DFT results

- ordered Mg<sub>0.5</sub>Cd<sub>0.5</sub>Te<sub>0.5</sub>Se<sub>0.5</sub> (R3m): r²SCAN and r²SCAN+rVV10 static permittivity 8.5